Simulation summary

Na2ThBr5Cl (Cm) by r2SCAN+D3(BJ) => crystallographic density D_x 4.068 g/cm3, average nearest-neighbor distance 2.810 Å, unit cell dimension a 7.280 Å, lattice constant b 12.65 Å, unit cell dimension c 6.321 Å, cell angle beta (conventional cell) 91.00 degrees
Fe-Pd-Be compound FePd2Be3 (#123) by DFT (r2SCAN) => crystallographic density D_x 7.68 g/cm3, signed distance to the hull of all other phases (positive above) 68 meV/atom, cohesive energy per atom 4.42 eV/atom, total density of states (TDOS) at E_F 0.32 per eV per atom
Ru-Pt-Ag-Rh compound RuPt2AgRh4 (#166) by DFT (r2SCAN) => crystallographic density D_x 13.98 g/cm3, average nearest-neighbor distance 2.650 Å, unit cell dimension a 4.386 Å, unit cell dimension c 21.61 Å, mean Rh-site bond distance (CN = 8) 2.693 Å
Sc2GeS5 (Cmmm) by r2SCAN+rVV10 => crystallographic density D_x 3.09 g/cm3, signed distance to the hull of all other phases (positive above) 23 meV/atom, cohesive energy per atom 5.00 eV/atom
niobium antimonide (Nb5Sb4) (#87) by r2SCAN+rVV10 => crystallographic density D_x 8.29 g/cm3, signed distance to the hull of all other phases (positive above) -15 meV/atom, cohesive energy per atom 5.39 eV/atom, total density of states (TDOS) at E_F 0.45 per eV per atom; vs observed: density = 8.17 g/cm³
Mn3Se2S4 (#61) by DFT (r2SCAN) => crystallographic density D_x 4.22 g/cm3, signed distance to the hull of all other phases (positive above) 87 meV/atom, cohesive energy per atom 3.62 eV/atom
amorphous B30Co55W15 by DFT (r2SCAN) (remark: a learned potential made the glass) => mass density ρ_m 10.6 g/cm3
amorphous Se50Si39Te11 by r2SCAN+rVV10 (remark: a learned potential made the glass) => mass density ρ_m 3.43 g/cm3
lanthanum yttrium copper oxide (La8YCu7O24) (#221) by r2SCAN+U => crystallographic density D_x 7.10 g/cm3, signed distance to the hull of all other phases (positive above) 104 meV/atom, total density of states (TDOS) at E_F 0.06 per eV per atom
BaTiO3 (barium titanium oxide) (#38) by DFT (r2SCAN) => crystallographic density D_x 5.95 g/cm3, signed distance to the hull of all other phases (positive above) -40 meV/atom, cohesive energy per atom 6.46 eV/atom; vs observed: BaTiO3 (tetragonal, P4mm): density = 5.9988 g/cm³ (single crystal, 298 K)
amorphous B23Fe64Mo13 by DFT (r2SCAN) (remark: a learned potential made the glass) => mass density ρ_m 7.72 g/cm3
La-Ni-Zn compound La12Ni6Zn (#204) by DFT (r2SCAN) => crystallographic density D_x 6.61 g/cm3, signed distance to the hull of all other phases (positive above) -2 meV/atom, cohesive energy per atom 4.26 eV/atom, total density of states (TDOS) at E_F 0.90 per eV per atom